Computed values

## ZrSnO4 (Cmmm), (100) surface
r²SCAN+rVV10 results
surface ionization potential (IP): 7.68 eV

## F2 Te1 Th1 (Pmmn)
DFT-HSE06 results
remark: doubtful: it includes the strain energy of another functional's geometry
enthalpy of formation: -3.19 eV/atom

## Ag1 Hf8 Rh3 (P4/mmm)
DFT-r2SCAN results
interband ε$_{2}$ at 0.5 eV: 63
interband ε$_{2}$ at 0.75 eV: 44
interband ε$_{2}$ at 1 eV: 30
interband ε$_{2}$ at 1.25 eV: 23
interband ε$_{2}$ at 1.5 eV: 25
interband ε$_{2}$ at 2 eV: 20

## Ag2 Br6 Ca1 Sn1 (R$\bar{3}$)
r²SCAN+rVV10 results
electric field gradient V$_{zz}$ at Ag: 0.92 ×10²¹ V/m²
asymmetry parameter of the electric field gradient at Ag: 0.00
electric field gradient V$_{zz}$ at Ca: -0.09 ×10²¹ V/m²
asymmetry parameter of the electric field gradient at Ca: 0.00
magnitude of C$_{Q}$(Ca): 0.089 MHz
Ca NQR frequency ν$_{NQR}$ (highest line): 0.019 MHz

## Co1 Mo1 Ru5 (P3m1), $\mathrm{W_{Mo}}$ defect (next to 3 Co, 6 Mo and 3 Ru), doped with 16.7% tungsten
DFT-PBEsol results
remark: doubtful
total spin magnetic moment of the cell: 2.423 Bohr magnetons

## Al1 Ga1 Sb2 (I$\bar{4}$2d), holes
HSE06 with spin–orbit coupling results
(S²σ/τ)_max at room temperature: 4.8 ×10¹⁰ W/(m K² s)
(S²σ/τ)_max at T = 600 K: 16 ×10¹⁰ W/(m K² s)
(S²σ/τ)_max at T = 900 K: 34 ×10¹⁰ W/(m K² s)

## B1 Fe4 Gd1 (P6/mmm)
DFT-r2SCAN results
CIE L*: 79
redness (a*): 1
CIELAB b*: 2
C*$_{ab}$: 3

## Cu6 Ge2 P3 Sr2 (I4/mmm)
DFT-r2SCAN results
mean atomic volume: 16.5 A^3/atom